Computed values

formula	symmetry	case	method	result
(11-20)-oriented YGa<sub>2</sub> surface	P6/mmm	film thickness 6.3 Å	PBEsol	density of states within about 0.2 eV of the Fermi level 0.824 states/eV per atom
IrAl<sub>3</sub>	P6<sub>3</sub>/mmc	under biaxial strain of -1.5% in the (0001) plane	PBEsol	density of states within about 0.2 eV of the Fermi level 0.236 states/eV per atom; energy relative to the unstrained cell 9.637 meV/atom; mean in-plane stress, positive in tension -7.013 GPa
ordered Ta<sub>0.5</sub>Nb<sub>0.5</sub>C	P4/mmm	-	PBE	density of states within about 0.2 eV of the Fermi level 0.336 states/eV per atom; mean Fermi velocity 8.544 10⁵ m/s
NbC	Pm-3m	using the NbO cell parameters	PBEsol	density of states within about 0.2 eV of the Fermi level 0.906 states/eV per atom
Ti2CAs	R-3m	-	LDA	density of states within about 0.2 eV of the Fermi level 0.767 states/eV per atom; mean Fermi velocity 3.011 10⁵ m/s
cubic Laves phase SrRh<sub>2</sub>	-	-	r2SCAN+SOC	density of states within about 0.2 eV of the Fermi level 1.029 states/eV per atom
PtRuAgAl	I-4m2	using the TiRuAgAl cell parameters	PBE	density of states within about 0.2 eV of the Fermi level 0.942 states/eV per atom; mean Fermi velocity 3.328 10⁵ m/s; spin polarisation near the Fermi level -14.04 %
TaMo<sub>3</sub>N<sub>4</sub>	P-6m2	-	r2SCAN	density of states within about 0.2 eV of the Fermi level 0.320 states/eV per atom; shear modulus (Hill average) 236.5 GPa; Young's modulus (Hill average) 583.2 GPa; elastic constant C11 634.2 GPa; elastic constant C12 197.3 GPa; elastic constant C13 215.9 GPa